DFT results

Task: estimate the r2SCAN+U result for the cadmium neptunium oxide CdNp4O12 [C2/m].
Answer: formation energy per atom -2.77 eV/atom

Task: estimate the r2SCAN result for Cd5Mn2Fe8Ga6S28 [P1].
Answer: formation energy per atom -0.72 eV/atom

Q: What does r2SCAN+rVV10 give for Ba3Pt2 intermetallic [R-3m]?
A: The avg. Bader charge (Ba) is 1.01 e and the avg. Bader charge (Pt) is -1.51 e.

Q: What does rev-vdW-DF2 give for a neutral Sn vacancy (site 2 of 6) in Sn3Ge3Si [Imm2] (28-atom cell, from the pure elements) (remark: doubtful: it includes the strain energy of another functional's geometry)?
A: The ΔEf is 1.21 eV.

Task: estimate the PBEsol, with HSE06's band energies result for Sr2SnSe2S2 [Ama2].
Answer: hole transport lifetime τtr 7 fs, hole mobility along the highest-mobility axis (full matrix elements) 9 cm² V⁻¹ s⁻¹, p-type Seebeck coefficient magnitude predicted by that model for 10¹⁸ carriers/cm³ 570 μV K⁻¹, HSE06 valence-band density-of-states mass 1.96 mₑ, electron weighted mobility μw (mobility × DOS mass^(3/2)) 14 cm² V⁻¹ s⁻¹ and μ(m*_DOS/m0)^(3/2) for holes 18 cm² V⁻¹ s⁻¹

Q: What does HSE06+SOC give for hole-type charge carriers in calcium arsenide Ca2As [I4/mmm]?
A: The thermopower at 600 K for a doping level of 1e+18 cm⁻³ is -154 μV K⁻¹, the thermopower at 600 K for a doping level of 1e+19 cm⁻³ is 100 μV K⁻¹, the thermopower at 600 K for a doping level of 1e+20 cm⁻³ is 318 μV K⁻¹ and the thermopower at 600 K for a doping level of 1e+21 cm⁻³ is 129 μV K⁻¹.

Q: What does r2SCAN give for the europium silver arsenide EuAgAs [P63/mmc] (remark: metallic, and in good metals electrons carry most of the heat)?
A: The Pugh's ratio B/G is 1.69, the longitudinal sound velocity is 3.66 km/s, the shear-wave speed cs is 2.10 km/s, the mean sound velocity vm is 2.34 km/s, the Debye temperature θD is 242 K and the κL,min is 0.53 W/mK.

Task: estimate the PBEsol result for the titanium tungsten nitride TiWN2 [P3m1] (-0.8% uniaxial strain parallel to [1-100]).
Answer: theoretical VBM–CBM gap 0.00 eV

Task: estimate the r2SCAN+D3(BJ) result for C4Cl6 [C2/m] (at a pressure of 6 GPa).
Answer: theoretical min. direct gap 3.828 eV

Q: What does r2SCAN+rVV10 give for a (010)-oriented surface of ZnSnSbP [Cc] (SnSb-terminated, with P beneath, from the bulk band edges)?
A: The surface ionization energy is 4.82 eV.

Q: What does HSE06 give for the nitrogen-silicon pair (NC–SiC) in 4H-SiC [P63mc]?
A: The binding energy Eb ((N_{C}–Si_{C})^{+} from N_{C}^{+} + Si_{C}^{0}, positive means attraction) is 0.04 eV and the binding energy Eb ((N_{C}–Si_{C})^{-} from N_{C}^{+} + Si_{C}^{0} + 2 e⁻, positive means attraction) is 0.11 eV.

Task: estimate the r2SCAN result for Co2Ni3Cu intermetallic [P-3m1].
Answer: ρλ product along the least favorable axis 9.69 ×10⁻¹⁶ Ω m² and transport spin polarization Pt 64 %

Task: estimate the PBEsol result for the barium bismuth nitride Ba6Bi3N2 [I4/mmm].
Answer: near-Fermi-level density of states (DOS, window half-width ≈ 0.4 eV) 1.127 states/eV per atom, arithmetic mean of the Voigt and Reuss shear moduli 9.66 GPa, VRH Young's modulus 26.24 GPa, elastic constant C11 38.94 GPa, elastic constant C12 28.61 GPa and elastic constant C13 23.74 GPa

Q: What does r2SCAN give for the sodium zirconium oxide Na6ZrO5 [I4mm]?
A: The energy above the ground-state hull is 13 meV/atom, the cohesive energy is 4.27 eV/atom and the density ρ is 3.23 g/cm³.

Q: What does r2SCAN+rVV10 give for amorphous Ag19Se81 (remark: a learned potential made the glass; this method failed its lab check; its conductivities tend to be low)?
A: The thermal conductivity (Allen-Feldman, 300 K) is 0.175 W/mK and the thermal diffusivity D at room temperature is 0.115 mm²/s.

Q: What does r2SCAN+rVV10 give for Y4AsTe3 [I4/mmm]?
A: The imaginary part of the interband dielectric function at 0.5 eV is 31, the imaginary part of the interband dielectric function at 0.75 eV is 29, the imaginary part of the interband dielectric function at 1 eV is 7.2, the imaginary part of the interband dielectric function at 1.25 eV is 3.1, the imaginary part of the interband dielectric function at 1.5 eV is 2.3 and the imaginary part of the interband dielectric function at 2 eV is 1.9.